{"compound": "Sr2SnC3", "space_group": "C2/m", "method": "r2SCAN+rVV10", "remark": "the magnetic order is undecided", "total magnetic moment [μB/formula unit]": 0.19}
{"compound": "tetragonal Mn₃Co₄Si", "space_group": "I4/mmm", "method": "DFT-PBEsol", "total magnetic moment [μB/formula unit]": 12.99}
{"compound": "hexagonal Na₂Pd₃Pb₄", "space_group": "P6/mmm", "method": "DFT-r2SCAN", "total magnetic moment [μB/formula unit]": 0.00}
{"compound": "tetragonal Li₃PaSe₄", "space_group": "I4/mmm", "method": "r2SCAN+rVV10", "total magnetic moment [μB/formula unit]": 0.00}
{"compound": "CrSi", "space_group": "P213", "method": "revPBE+D3", "total magnetic moment [μB/formula unit]": 0.00}
{"compound": "monoclinic TiMnPb₂Si₂", "space_group": "C2/m", "method": "optB88-vdW", "remark": "another spin order may be lower", "total magnetic moment [μB/formula unit]": 3.26}
{"compound": "triclinic CuPtF₆", "space_group": "P1̄", "method": "DFT-r2SCAN", "total magnetic moment [μB/formula unit]": 1.00}
{"compound": "orthorhombic Sc₂Te₂S", "space_group": "Fddd", "method": "r2SCAN+rVV10", "total magnetic moment [μB/formula unit]": 0.00}